sodium iridium selenide NaIrSe$_{2}$ in R3m by DFT (r2SCAN) => calculated density 7.424 g/cm³, average nearest-neighbor distance 2.650 Å, a-axis lattice constant 3.805 Å, lattice constant c 19.96 Å, average of the 3 shortest interatomic distances from the Se site 2.524 Å